Simulation summary

With PBEsol, we obtain for tetragonal OsIn3 (P4_2/mnm, No. 136) a volume of the unit cell of 357.6 Å³, a number of formula units Z of 4 and a volume per atom of 22.35 Å³.